First-principles data

| crystal | space group | system | lab value | method | remark | result |
|---|---|---|---|---|---|---|
| Sc5GaS4 | I4/m | - | - | r2SCAN meta-GGA | - | CIELAB lightness 73; redness (a*) -1; yellowness (b*) 7; chroma C* 7 |
| BaSrAuAs | F-43m | - | - | r²SCAN+rVV10 | - | vibrational contribution to the free energy at 50 K 14 meV per atom; vibrational contribution to the free energy at 100 K 4 meV per atom; vibrational contribution to the free energy at 200 K -30 meV per atom; vibrational contribution to the free energy at 298 K -76 meV per atom; vibrational contribution to the free energy at 600 K -262 meV per atom; vibrational contribution to the free energy at 1000 K -569 meV per atom |
| Ge2SnSSe2 | Imm2 | - | - | HSE06 hybrid DFT | - | computed minimum direct energy gap 0.177 eV |
| LaOS | Cmce | - | - | r2SCAN meta-GGA | - | linear pressure coefficient of E_g 7.4 meV/GPa; computed ∂E_g/∂(ln V) -0.69 eV; computed volume deformation potential of the minimum direct band gap -1.16 eV; bulk modulus B 92.5 GPa |
| ordered Sr0.5Ca0.5PbTe0.5SeS0.5 | Pm | - | - | DFT (PBEsol) | - | one-third of the trace of the high-frequency dielectric tensor 9.029; isotropically averaged refractive index n(λ → ∞) 3.005 |
| AgAuAl | Cmcm | - | - | r2SCAN meta-GGA | - | CIELAB lightness 85; redness (a*) 0.00; yellowness (b*) 0.00; chroma C* 0.00 |
| a-Ta2O5 | - | Zr_Ta | - | HSE06 hybrid DFT | this method failed its lab check; a learned potential made the glass | SD of the (0/-1) level above E_V over sites 0.25 eV |
| LaRu2Al2B | P4/mmm | (001) facet, terminated by a half layer of La over Al | - | r2SCAN meta-GGA | - | La surface-atom displacement along the outward normal, referenced to the slab center -0.32 Å |
| Ra3Ir2H12 | P-3m1 | - | - | HSE06 hybrid DFT | - | computed E_g 4.3 eV |
| barium zinc oxysulfide (BaZnOS) | Cmcm | - | - | r2SCAN meta-GGA | - | specific heat at constant volume at 298 K 0.359 J g⁻¹ K⁻¹ |
| ordered Cs0.5Na0.5SnSb | P3m1 | temperature: 600, bands: hse06, doping: 19 | - | r²SCAN's bands fitted to HSE06's (with spin-orbit coupling) | - | band gap E_g used in the calculation (HSE06 including spin–orbit interaction, overlap counted as negative) 0.34 eV |
| orthorhombic perovskite dysprosium cobaltate | - | T = 600 K | - | r²SCAN+U | - | lattice thermal conductivity 4.8 W/m·K; κ_L (isotopically pure) 4.8 W/m·K; lattice thermal conductivity at a grain size of 100 nm 3.6 W/m·K; phonon thermal diffusivity 1.3 mm²/s; C_V per unit volume 3.74 MJ/(m³ K); C_v-weighted anharmonic phonon linewidth as % of frequency 3.0 |
| Ti3NbO8 | P2/m | - | - | r2SCAN meta-GGA | - | formation energy from the elements -3.2 eV/atom |
| SrLaAgTe2S | Cmcm | - | - | r²SCAN+rVV10 | - | computed E_g 1.3 eV |
| HfCo3B | Pm-3m | - | - | HSE06 hybrid DFT | - | computed E_g 0.0 eV |
| BiPdSbO6 | P312 | at 300 K | - | r2SCAN meta-GGA | - | lattice thermal conductivity κ_L in the a direction 7.7 W/m·K; phonon thermal conductivity along b 7.7 W/m·K; lattice thermal conductivity along the c axis 5.9 W/m·K |
| Hf4C3N | R-3m | - | - | the Boltzmann equation for a metal (r²SCAN, scaled by Ziman's formula, with PBEsol's spin-orbit correction) | - | ρ_ph(77 K) from Ziman's formula (r2SCAN, with any SOC correction) 1.20 μΩ·cm |
| 1L BiOI contacted by PtTe | - | - | - | r²SCAN+rVV10 with HSE06 band edges | this method failed a lab check: a barrier's change between two contacts, against spectra | hole injection barrier 2.08 eV |
| Hf2Cr3Mn | C2/m | - | - | r2SCAN meta-GGA | - | logarithmic volume derivative of the magnetic moment 1.86; bulk modulus B 100 GPa |
| La2SnO5 | Pnma | - | - | r2SCAN meta-GGA | - | formation energy from the elements -3.0 eV/atom |
| Lu(SeO3)Cl | Pnma | - | - | r2SCAN meta-GGA | - | valence-band Fröhlich constant 6.72; average LO phonon energy 43 meV |
| Zn(0001) on Li2O(110) (antifluorite structure) | - | - | - | r²SCAN+rVV10 with HSE06 band edges | - | electron injection barrier 3.53 eV |
| Ge3Si2C | P3m1 | (10-10) in-plane biaxial strain of +1% | - | DFT-LDA | - | average DOS within approximately ±0.2 eV of the Fermi level 0.102 states/eV per atom; elastic strain energy 2.141 meV per atom; ⟨σ_∥⟩ (tension positive) 2.037 GPa |
| wurtzite-stannite Ag2HgSnSe4 | - | Sn_Hg, defect formation energy minimized over growth conditions | - | r²SCAN+rVV10 with HSE06 band edges | further charges may be stable | formation energy with the Fermi level at midgap 0.55 eV |
| AlB2-type CaSi2 | P6/mmm | - | CaSi2 (Cc type, tetragonal): band gap 0 eV (a metal, no gap) | BLYP | - | computed E_g 0.0 eV |
| LuMn4P2 | P4_2/mnm | - | - | r2SCAN meta-GGA | - | formation energy from the elements -0.7 eV/atom |
| InB4NAs4 | R3m | (10-10) in-plane biaxial strain of +2.4% | - | DFT (PBEsol) | - | min. optical phonon freq. at Γ (imag. as negative) 64.34 cm-1 |
| disodium selenite (Na2SeO3) | P2_1/c | - | - | HSE06 hybrid DFT | - | computed E_g (direct) 5.75 eV; computed band gap with SOC 5.68 eV |
| potassium hexafluoroplatinate(V) (KPtF6) | R-3 | - | - | r2SCAN meta-GGA | - | site-resolved magnetic moment (Pt) 0.36 μ_B; site-resolved magnetic moment (F) 0.08 μ_B |
| Sr3Mg2Ag4 | C2/m | - | - | r2SCAN meta-GGA | - | atomic volume 28 Å3/atom |
| Y2Pt2Zn15 | R-3m | - | - | r2SCAN meta-GGA | - | electric field gradient (EFG) V_zz at yttrium nuclei -3.19 ×10²¹ V/m²; asymmetry parameter of the electric field gradient at Y 0.00 |
| Rb2TeS2 | Cmc2_1 | - | - | r²SCAN+rVV10 shifted to the HSE06 gap | - | long-wavelength limit of the optical refractive index n_∞ 2.28; high-frequency dielectric constant 5.18; n at 589 nm 2.66; double refraction at long wavelengths 0.558; refractive-index anisotropy at 589 nm 1.000; photon energy at which the direct absorption coefficient reaches 1 μm⁻¹ 2.03 eV |